Calculated properties

r²SCAN+rVV10 run on KRb3Cs2Br6 in C2/m, monoclinic finished: energy above hull = 26 meV/atom, cohesive energy = 3.14 eV/atom, density = 3.46 g/cm³
r²SCAN run on BiNi2S in P4/nmm, tetragonal finished: net magnetic moment = 0.00 μB per atom
r²SCAN run on HfCuKS3 in Cmcm, orthorhombic finished: nearest neighbours (Cu–S) = 2.27 Å, nearest neighbours (Hf–S) = 2.57 Å, nearest neighbours (K–S) = 3.17 Å
r²SCAN+rVV10 run on (NO2)BF4 in P21/c finished: elastic constant (C46) = -2.5 GPa
HSE06 run on Co2MnAl in P4/mmm (remark: doubtful; without LO-TO splitting) finished: highest zone-center phonon frequency = 319 cm⁻¹
r²SCAN run on GaInO3 II(10-10) surface, GaO2-terminated, with In2O2 beneath finished: surface energy = 1.20 J/m²
r²SCAN run on SnCuGd in P6_3mc, hexagonal finished: states at the Fermi level per eV per atom of its element (Gd 5d) = 0.19, states at the Fermi level per eV per atom of its element (Gd 4f) = 0.010, states at the Fermi level per eV per atom of its element (Cu 3d) = 0.030, states at the Fermi level per eV per atom of its element (Sn 5s) = 0.002, states at the Fermi level per eV per atom of its element (Sn 5p) = 0.071
PBEsol run on Fe2MnSi in Fm-3m, cubic, -1.5% uniaxial strain along [001] (remark: without LO-TO splitting) finished: highest zone-center phonon frequency = 354 cm⁻¹